Formula	Space group	Case	Functional	Remark	Result
FeRuSi$_{2}$	Pmma	-	DFT (r2SCAN)	-	Re ε$_{r}$ at 633 nm wavelength 9.8; optical dielectric constant (imaginary part, 633 nm) 14
IrSbSe$_{4}$	C2/m	holes	r2SCAN + SOC	The undoped crystal's own electrons and holes change the coefficient by 10 μV/K or more up to 10¹⁸ per cm³ at 600 K and up to 10¹⁹ at 900 K, and the second set's often at heavier doping and lower temperature too. Those values hang on the gap, and on giving electrons and holes the same relaxation time. r2SCAN usually makes a gap too narrow. HSE06 gives these bands a gap of 0.95 eV	maximum power factor divided by relaxation time at 300 K with a Seebeck coefficient magnitude of at least 100 μV/K 7.2 ×10¹⁰ W/(m K² s)
Ga$_{2}$YZn$_{2}$	Fmmm	-	PET-OMat-S (machine-learned potential)	-	average volume per atom 19 A^3/atom
La2Te4SeS	Amm2	-	r2SCAN+rVV10	-	phonon cutoff frequency 231 1/cm; average phonon wavenumber 116 1/cm; Debye temperature from the mean phonon frequency 222 K; widest gap in the phonon density of states 0 1/cm; zero-point vibrational energy 21.5 meV atom⁻¹; gravimetric heat capacity at constant volume (298 K) 0.215 J g⁻¹ K⁻¹
La$_{6}$O$_{12}$Sb	R-3	-	DFT (r2SCAN)	-	Curie temperature (Tc) 71 K; mean-field transition temperature T$_{MF}$ 101 K; Weiss temperature 101 K; magnon energy bandwidth 627 meV
54.8PbO·18.3Bi$_{2}$O$_{3}$·9.1Al$_{2}$O$_{3}$·17.8SiO$_{2}$ glass	-	-	r2SCAN+rVV10	a learned potential made the glass; this method failed its lab check; its conductivities tend to be low	k$_{AF}$ (T = 300 K) 0.392 W/(m·K); thermal diffusivity κ/(ρc) at 300 K 0.210 mm²/s
As$_{2}$K$_{4}$Zn	R-3m	Li$_\text{Zn}$	r2SCAN+rVV10 with HSE06 band edges	further charges may be stable	unpaired-spin count for q = 0 1; unpaired-spin count for q = -1 0.00
Sn3S2Se4	Cm	+1.5% biaxial strain in the (001) plane, other dimensions held	rVV10	-	minimum optical phonon frequency ω$_{min}$ at the Γ point (imaginary modes negative) 46.52 1/cm
ullmannite-type IrSbSe(211) surface	-	-	DFT (r2SCAN)	may be polar	surface energy per unit area 1.5 J/m²
In3Ga	Imm2	-	DFT (r2SCAN)	-	Re ε$_{r}$ at 633 nm wavelength -44; optical dielectric constant (imaginary part, 633 nm) 14
Bi$_{2}$K$_{2}$Sn	C2/m	-	r2SCAN+rVV10	-	average volume per atom 37 A^3/atom
ordered CeBr$_{2.5}$Cl$_{0.5}$	Pm	-	r2SCAN+U	-	magnetization 0.096 T
ScMg2Pt3	P4/mmm	-	DFT (r2SCAN)	-	spectral width of the hyperbolic regime 0.00 eV; average interband contribution to Im(ε) in the 800–2500 nm range 33
film of orthorhombic LaGaO$_{3}$(001) on orthorhombic GdScO$_{3}$(100)	-	-	r2SCAN+rVV10	-	W$_{sep}$ 3.06 J/m²; shortest interfacial contact distance 1.97 Å; dipole-induced potential shift at the interface 0.223 eV
CrIrRu$_{5}$Ti	Amm2	-	revTPSS	doubtful: it includes the strain energy of another functional's geometry	formation energy referenced to the P4/mmm phases of TiCrIr$_{6}$ and TiCrRu$_{6}$ -14.07 meV atom⁻¹
C12H10Cl3P	C2/c	-	r2SCAN+rVV10	-	energy above the convex hull 151 meV atom⁻¹; E$_{coh}$ 4.86 eV/atom; density 1.62 g/cm^3
Ba$_{3}$IrO$_{6}$	C2/m	-	PBEsol+U	-	static dielectric constant 22
NaTe$_{8}$V$_{5}$	Cm	-	r2SCAN+rVV10	-	AFM ordering temperature (T$_{N}$) 388 K; mean-field transition temperature T$_{MF}$ 732 K; Weiss temperature 598 K; magnon energy bandwidth 363 meV; maximum magnon velocity v$_{max}$ 14 km s⁻¹; min. magnon speed 10 km s⁻¹
AlGeS	R-3m	-	r2SCAN+rVV10	-	DOS effective mass m$_{d}$* of the conduction band 1.9 mₑ; effective density of states at the conduction band edge at 300 K 6.4e+19 cm^-3; CB1–CB2 separation 0.16 eV; hole mass 0.39 mₑ; effective hole mass for density of states calculations 1.6 mₑ; effective density of states at the valence band edge at 300 K 4.9e+19 cm^-3
alpha-Si3N4	P31c	B on N's site, site 2a at 0 0 0.29	hybrid DFT (HSE06)	-	full width at half maximum of the emission band at 300 K for hole capture at charge -1 0.77 eV
C6H4AgN3O3	P-1	-	r2SCAN+rVV10	-	DOS effective mass m$_{d}$* of the conduction band 4.3 mₑ; effective density of states at the conduction band edge at 300 K 2.2e+20 cm^-3; CB1–CB2 separation 0.03 eV; hole mass 6.9 mₑ; effective hole mass for density of states calculations 7.9 mₑ; effective density of states at the valence band edge at 300 K 5.5e+20 cm^-3
ZrO2	-	Ge migration by the vacancy mechanism, monoclinic, on Zr's site, paired with a vacancy of Zr, charge -4	hybrid DFT (HSE06)	this method missed its lab check	ΔE$_{m}$ ([0 0 1] direction) 2.72 eV
Au5In2	C2/c	(110) surface, 9.6 Å film	mBEEF	-	average DOS within approximately ±0.2 eV of the Fermi level 0.311 states/eV per atom
CdGa$_{4}$P$_{4}$Se	R3m	under uniaxial strain of -0.5% in the [0001] direction	DFT (r2SCAN)	-	average transverse strain 0.107 %